Hf₃Zr₃NbN₇ (Cm), Cl replacing N (site 5 of 7), 1 of 21 replaced | HSE06 hybrid DFT (remark: doubtful: the cells may differ in a second way, such as a distortion that only some of them made, so their differences needn't come from the stated change) | density of states within about 0.4 eV of the Fermi energy: 0.280 states/eV per atom
Ni₆In₅Sn (R32) | GGA-PBEsol | density of states within about 0.4 eV of the Fermi energy: 0.545 states/eV per atom | highest Gamma-point phonon wavenumber of the calculated cell: 233.6 cm⁻¹ | mixing enthalpy with respect to P63/mmc NiSn and P63/mmc NiIn: -2.852 meV per atom
Y₅AuSe₄ (I4/m) | r2SCAN+SOC | density of states within about 0.4 eV of the Fermi energy: 0.429 states/eV per atom
defect pyrochlore PbSnO₃ | r2SCAN+SOC | density of states within about 0.4 eV of the Fermi energy: 0.632 states/eV per atom
ScNi₄Au (F4̄3m) | DFT-LDA | density of states within about 0.4 eV of the Fermi energy: 1.114 states/eV per atom
Ti₃WZn₂ (P4/mmm), Hg replacing Zn, 1 of 8 replaced | HSE06 hybrid DFT | density of states within about 0.4 eV of the Fermi energy: 0.579 states/eV per atom
SrPt₃B (P4mm) | vdW-DF3-opt1 | density of states within about 0.4 eV of the Fermi energy: 0.358 states/eV per atom
TaMo₃Se₇Te (P3m1), at 1.5 GPa | optB88-vdW | density of states within about 0.4 eV of the Fermi energy: 0.253 states/eV per atom
VRe₃Te₈ (R3̄m) | r2SCAN+rVV10 | density of states within about 0.4 eV of the Fermi energy: 0.702 states/eV per atom
MnAl6 (Cmcm), In substituting for Mn, 1 in 4 | r2SCAN meta-GGA | density of states within about 0.4 eV of the Fermi energy: 0.380 states/eV per atom
V₄WCr₃N₄ (Amm2), fixed Nb₄WCr₃N₄ cell | r2SCAN meta-GGA | density of states within about 0.4 eV of the Fermi energy: 0.647 states/eV per atom
Sc₄AsSb₃ (Cmmm), Bi replacing As, 1 of 4 replaced | HSE06 hybrid DFT | density of states within about 0.4 eV of the Fermi energy: 0.126 states/eV per atom
Mg₄In₃ (P6₃/m), Si replacing In, 8.33% Si doping | DFT-LDA | density of states within about 0.4 eV of the Fermi energy: 0.415 states/eV per atom
NiZn₂Al₆ (P31m), neutral Ni-on-Al antisite (4-fold site), 27-atom host supercell | HSE06 hybrid DFT | density of states within about 0.4 eV of the Fermi energy: 0.309 states/eV per atom
Zr₃RuPt₂ (P4/mmm) | GGA-PBEsol | density of states within about 0.4 eV of the Fermi energy: 0.781 states/eV per atom | highest Gamma-point phonon wavenumber of the calculated cell: 222.3 cm⁻¹
Nb₂V₂Pt (Cm) | TASK | density of states within about 0.4 eV of the Fermi energy: 1.025 states/eV per atom
UCu₂As₂ (P3̄m1), Au replacing Cu, 1 of 12 replaced | r2SCAN meta-GGA | density of states within about 0.4 eV of the Fermi energy: 0.582 states/eV per atom | spin polarization around the Fermi energy: 57.80 % | net magnetic moment of the simulation cell (spin only): 12.42 μB | largest local magnetic moment (spin contribution): 2.080 μB
Au₆Ag (P4/mmm), Pt replacing Au (12-fold site), 1 of 24 replaced | SG4 | density of states within about 0.4 eV of the Fermi energy: 0.291 states/eV per atom
NbV₄In (F4̄3m) | r2SCAN meta-GGA | density of states within about 0.4 eV of the Fermi energy: 1.148 states/eV per atom
Ti4InN2S (P-6m2) | GGA-PBEsol | density of states within about 0.4 eV of the Fermi energy: 0.482 states/eV per atom
VCr₂AlB₄ (Pmmm), Zr replacing vanadium, 1 of 4 replaced | HSE06 hybrid DFT | density of states within about 0.4 eV of the Fermi energy: 0.219 states/eV per atom
FeGe₂ (I4/mcm), Zn replacing Fe, 1 of 8 replaced | r2SCAN+rVV10 | density of states within about 0.4 eV of the Fermi energy: 0.365 states/eV per atom | spin polarization around the Fermi energy: 0.98 % | net magnetic moment of the simulation cell (spin only): 10.41 μB | largest local magnetic moment (spin contribution): 2.194 μB
Pd₈Mn (I4/mmm), FM ordering | GGA-PBEsol | density of states within about 0.4 eV of the Fermi energy: 1.298 states/eV per atom | spin polarization around the Fermi energy: 14.41 % | largest local magnetic moment (spin contribution): 3.884 μB
PtTe (R3̄m), I replacing Te, 1 of 26 replaced | r2SCAN meta-GGA | density of states within about 0.4 eV of the Fermi energy: 0.419 states/eV per atom
CoGa4Al (I4/mcm) | r2SCAN-L | density of states within about 0.4 eV of the Fermi energy: 0.392 states/eV per atom
ZrTi₃Te₈ (R3̄m), -1% strain applied along the [11̄00] axis | OFR2 | density of states within about 0.4 eV of the Fermi energy: 0.425 states/eV per atom
Sc₈Zr₂ZnHg (I4/mmm), +1% strain applied along the [110] axis | HSE06 hybrid DFT | density of states within about 0.4 eV of the Fermi energy: 0.953 states/eV per atom | strain energy Es: 0.528 meV per atom | uniaxial normal stress (compression negative): 0.835 GPa
NbIr (Pmma), Au replacing Nb (site 2 of 2), 1 of 12 replaced | DFT-LDA | density of states within about 0.4 eV of the Fermi energy: 0.776 states/eV per atom
Ba4Zn3AgGe4 (I-42m) | r2SCAN meta-GGA | density of states within about 0.4 eV of the Fermi energy: 0.337 states/eV per atom
InSn₂Se₄ (I4̄2d), neutral vacancy on the In sublattice, 28-atom host supercell | HSE06 hybrid DFT | density of states within about 0.4 eV of the Fermi energy: 0.255 states/eV per atom
Ni₄AgPdSn₈ (C2/m), biaxial ε∥ = -2%, (001) plane | HSE06 hybrid DFT | density of states within about 0.4 eV of the Fermi energy: 0.267 states/eV per atom | strain energy Es: 8.923 meV per atom | average in-plane stress (tensile positive): -3.653 GPa
Zr₄Ir₄FeCoNi₂Al₄ (I4̄2m) | GGA-PBEsol | density of states within about 0.4 eV of the Fermi energy: 0.517 states/eV per atom | spin polarization around the Fermi energy: 19.26 % | largest local magnetic moment (spin contribution): 1.001 μB | E_MAE (easy axis > 0): -0.013 meV per atom | magneto-crystalline anisotropy energy (MAE) per volume (positive values favour an easy axis): -0.144 MJ/m³ | μ_orb of the most magnetic element: 0.019 μB